Calculated properties

| crystal | space group | method | computed min. direct gap [eV] |
|---|---|---|---|
| lithium cyanide (LiCN) | Pnma | DFT (r2SCAN) | 6.13 |